Computed values

Fe3CoNi8 (space group Cmmm) | GGA-PBEsol (remark: another spin order may be lower) | total spin moment 14.97 μB/formula unit
cubic Rh7Lu4As6 (space group Im-3m, no. 229) | r2SCAN meta-GGA | net moment per formula unit 0.00 μB
orthorhombic VHfB4 (space group Pbam, no. 55) | HSE06 hybrid DFT | total magnetic moment per formula unit 0.70 μB
orthorhombic Al4Co4TiTa (space group Cmmm, no. 65) | rev-vdW-DF2 (remark: another spin order may be lower) | total magnetic moment 5.29 μB/formula unit